First-principles data

With r2SCAN+U, we obtain for Li5Co2MnO8 (P1) a mean Bader charge (Li) of 0.90 e, a mean Bader charge (Co) of 1.57 e, a mean Bader charge (Mn) of 1.98 e and a mean Bader charge (O) of -1.20 e. Calculations on ZrNb3V8 (P3m1) with r2SCAN yield a mean Bader charge (Zr) of 1.13 e, a mean Bader charge (Nb) of 0.30 e and a mean Bader charge (V) of -0.25 e. Calculations on Sr4CoFeO8 (Cmmm) with r2SCAN+U yield a mean Bader charge (Sr) of 1.60 e, a mean Bader charge (Co) of 1.73 e, a mean Bader charge (Fe) of 1.97 e and a mean Bader charge (O) of -1.26 e. Calculations on CsYIn₂I₆ (cesium yttrium indium iodide) (R3, rhombohedral) with r2SCAN+rVV10 yield a mean Bader charge (Cs) of 0.84 e, a mean Bader charge (Y) of 1.98 e, a mean Bader charge (In) of 0.64 e and a mean Bader charge (I) of -0.68 e.